Computed values

Crystal	Space group	Method	Result
Na2Rh	Fm-3m	r²SCAN	unit cell volume 329.4 Å³; number of atoms in the cell 12
Cs3Ag2I	P4/mmm	r²SCAN	unit cell volume 275.7 Å³; number of formula units Z 1
HfNi2Si2	I4/mmm	SevenNet-0 (machine-learned potential)	unit cell volume 135.9 Å³; number of formula units Z 2; volume per atom 13.59 Å³
Nb2CN	Imma	PET-OMAD-S (machine-learned potential)	unit cell volume (Z = 8) 345.7 Å³; volume per atom 10.80 Å³